DFT results

1. Cs2SiH2F4 [C2/m, #12]: optB88-vdW conventional cell volume 301.0 Å³, number of formula units Z 2
2. Al4CuNi2 [R3m, #160]: HSE06 cell volume V (hexagonal axes, Z = 3) 282.9 Å³
3. Au3Be4Mg [R3, #146]: MACE-MPA-0 (machine-learned potential) unit-cell volume (hexagonal axes) 313.9 Å³, number of formula units Z 3
4. Al2Ga2CaBa2 [Immm, #71]: r²SCAN unit-cell volume 440.3 Å³, number of formula units Z 2